Computed values

Calculations on amorphous (HfO2)0.76(TiO2)0.24 with r²SCAN+rVV10 (remark: a learned potential made the glass; this method failed its lab check; its conductivities tend to be low) yield a thermal conductivity at 600 K from Allen-Feldman theory of 1.02 W/m·K. Calculations on amorphous Zr0.87Sc0.13O0.793N0.762 with r²SCAN+rVV10 (remark: a learned potential made the glass; this method failed its lab check; its conductivities tend to be low) yield a thermal conductivity at 600 K from Allen-Feldman theory of 1.14 W/m·K. With r²SCAN+rVV10, we obtain for amorphous Si62B31Al7 oxide (remark: a learned potential made the glass; this method failed its lab check; its conductivities tend to be low) a thermal conductivity at 100 K from Allen-Feldman theory of 0.400 W/m·K, a thermal conductivity at 150 K from Allen-Feldman theory of 0.551 W/m·K, a thermal conductivity at 200 K from Allen-Feldman theory of 0.660 W/m·K, a thermal conductivity at 250 K from Allen-Feldman theory of 0.741 W/m·K, a thermal conductivity at 400 K from Allen-Feldman theory of 0.892 W/m·K and a thermal conductivity at 500 K from Allen-Feldman theory of 0.950 W/m·K. With r²SCAN+rVV10, we obtain for amorphous Ge26Te49S25 (remark: a learned potential made the glass; this method failed its lab check; its conductivities tend to be low) a thermal conductivity at 600 K from Allen-Feldman theory of 0.128 W/m·K. With r²SCAN+rVV10, we obtain for amorphous La62Hf38 oxynitride with 35% N (remark: a learned potential made the glass; this method failed its lab check; its conductivities tend to be low) a thermal conductivity at 100 K from Allen-Feldman theory of 0.402 W/m·K, a thermal conductivity at 150 K from Allen-Feldman theory of 0.524 W/m·K, a thermal conductivity at 200 K from Allen-Feldman theory of 0.608 W/m·K, a thermal conductivity at 250 K from Allen-Feldman theory of 0.666 W/m·K, a thermal conductivity at 400 K from Allen-Feldman theory of 0.752 W/m·K and a thermal conductivity at 500 K from Allen-Feldman theory of 0.777 W/m·K. With r²SCAN+rVV10, we obtain for amorphous (Nb2O5)0.574(SiO2)0.361(Ta2O5)0.066 (remark: a learned potential made the glass; the cells have voids; this method failed its lab check; its conductivities tend to be low) a thermal conductivity at 100 K from Allen-Feldman theory of 0.384 W/m·K, a thermal conductivity at 150 K from Allen-Feldman theory of 0.520 W/m·K, a thermal conductivity at 200 K from Allen-Feldman theory of 0.615 W/m·K, a thermal conductivity at 250 K from Allen-Feldman theory of 0.685 W/m·K, a thermal conductivity at 400 K from Allen-Feldman theory of 0.808 W/m·K and a thermal conductivity at 500 K from Allen-Feldman theory of 0.851 W/m·K. With r²SCAN+rVV10, we obtain for amorphous Zr64Y36 oxynitride with 50% N (remark: a learned potential made the glass; this method failed its lab check; its conductivities tend to be low) a thermal conductivity at 600 K from Allen-Feldman theory of 1.06 W/m·K. With r²SCAN+rVV10, we obtain for amorphous (SnO2)0.763(GeO2)0.161(Ga2O3)0.075 (remark: a learned potential made the glass; this method failed its lab check; its conductivities tend to be low) a thermal conductivity at 600 K from Allen-Feldman theory of 0.873 W/m·K.